DFT (r2SCAN) run on In2Mo2O7(SeO3)2·H2O in C2/c finished: electron density of states mass = 4.9 m_e, effective density of conduction states at 300 K = 2.7e+20 per cm³, distance to the next conduction band = 0.00 eV, hole mass = 8.4 m_e, hole density of states mass = 11 m_e, effective density of valence states at 300 K = 9.1e+20 per cm³
DFT (r2SCAN) run on RbCrP2S7 in C2 finished: electron density of states mass = 7.5 m_e, effective density of conduction states at 300 K = 5.1e+20 per cm³, distance to the next conduction band of its spin = 0.04 eV, hole mass = 5.0 m_e, hole density of states mass = 4.4 m_e, effective density of valence states at 300 K = 2.3e+20 per cm³
r2SCAN+rVV10 run on In2SiTe in I-42d finished: electron density of states mass = 0.066 m_e, effective density of conduction states at 300 K = 4.2e+17 per cm³, distance to the next conduction band = 0.47 eV, hole mass = 0.37 m_e, hole density of states mass = 1.0 m_e, effective density of valence states at 300 K = 2.5e+19 per cm³
r2SCAN+U+rVV10 run on RbTlWCl6 in P-31c finished: electron density of states mass = 4.1 m_e, effective density of conduction states at 300 K = 2.1e+20 per cm³, distance to the next conduction band of its spin = 0.89 eV, hole mass = 3.5 m_e, hole density of states mass = 4.1 m_e, effective density of valence states at 300 K = 2.1e+20 per cm³
DFT (r2SCAN) run on TlAgSnF6 in P312, #149 finished: electron density of states mass = 0.67 m_e, effective density of conduction states at 300 K = 1.4e+19 per cm³, distance to the next conduction band = 3.01 eV, hole mass = 43 m_e, hole density of states mass = 33 m_e, effective density of valence states at 300 K = 4.7e+21 per cm³
DFT (r2SCAN) run on TlRuV2O8 in C2/m, #12 finished: electron density of states mass = 3.9 m_e, effective density of conduction states at 300 K = 2e+20 per cm³, distance to the next conduction band of its spin = 0.21 eV, hole mass = 3.4 m_e, hole density of states mass = 5.8 m_e, effective density of valence states at 300 K = 3.5e+20 per cm³
r2SCAN+U+rVV10 run on K3MoCl6 in P21/c, #14 finished: electron density of states mass = 4.6 m_e, effective density of conduction states at 300 K = 2.5e+20 per cm³, distance to the next conduction band of its spin = 0.06 eV, hole mass = 14 m_e, hole density of states mass = 7.5 m_e, effective density of valence states at 300 K = 5.2e+20 per cm³
r2SCAN+rVV10 run on Rb2CaThTe4 in P2/m, #10 finished: electron density of states mass = 1.0 m_e, effective density of conduction states at 300 K = 2.7e+19 per cm³, distance to the next conduction band = 0.80 eV, hole mass = 0.99 m_e, hole density of states mass = 1.2 m_e, effective density of valence states at 300 K = 3.4e+19 per cm³
r2SCAN+rVV10 run on MgAl2Se2S2 in R-3m, #166 finished: electron density of states mass = 1.3 m_e, effective density of conduction states at 300 K = 3.7e+19 per cm³, distance to the next conduction band = 0.05 eV, hole mass = 2.8 m_e, hole density of states mass = 6.4 m_e, effective density of valence states at 300 K = 4.1e+20 per cm³
DFT (r2SCAN) run on K3Tl3CoO8 in R-3m finished: electron density of states mass = 0.50 m_e, effective density of conduction states at 300 K = 9e+18 per cm³, distance to the next conduction band of its spin = 1.38 eV, distance to the conduction bottom of the other spin = 0.98 eV, hole mass = 2.6 m_e, hole density of states mass = 2.7 m_e
DFT (r2SCAN) run on Cs4Mg3CdF12 in R-3m finished: electron density of states mass = 0.78 m_e, effective density of conduction states at 300 K = 1.7e+19 per cm³, distance to the next conduction band = 2.25 eV, hole mass = 18 m_e, hole density of states mass = 22 m_e, effective density of valence states at 300 K = 2.6e+21 per cm³
r2SCAN+rVV10 run on Cs3RbOCl2 in Immm, #71 finished: electron density of states mass = 0.46 m_e, effective density of conduction states at 300 K = 7.9e+18 per cm³, distance to the next conduction band = 0.90 eV, hole mass = 0.98 m_e, hole density of states mass = 4.2 m_e, effective density of valence states at 300 K = 2.2e+20 per cm³
r2SCAN+rVV10 run on CsCaYCl6 in P312, #149 finished: electron density of states mass = 7.7 m_e, effective density of conduction states at 300 K = 5.4e+20 per cm³, distance to the next conduction band = 0.00 eV, hole mass = 8.4 m_e, hole density of states mass = 14 m_e, effective density of valence states at 300 K = 1.4e+21 per cm³
DFT (r2SCAN) run on Dy4Bi2S9 in Pnma finished: electron density of states mass = 0.80 m_e, effective density of conduction states at 300 K = 1.8e+19 per cm³, distance to the next conduction band = 0.00 eV, hole mass = 1.1 m_e, hole density of states mass = 1.7 m_e, effective density of valence states at 300 K = 5.5e+19 per cm³
DFT (r2SCAN) run on AgRhS2 in R-3m finished: electron density of states mass = 1.1 m_e, effective density of conduction states at 300 K = 2.8e+19 per cm³, distance to the next conduction band = 1.91 eV, hole mass = 1.3 m_e, hole density of states mass = 5.7 m_e, effective density of valence states at 300 K = 3.4e+20 per cm³
DFT (r2SCAN) run on GaZrF5 in P21/c, #14 finished: electron density of states mass = 4.5 m_e, effective density of conduction states at 300 K = 2.4e+20 per cm³, distance to the next conduction band = 0.14 eV, hole mass = 11 m_e, hole density of states mass = 14 m_e, effective density of valence states at 300 K = 1.3e+21 per cm³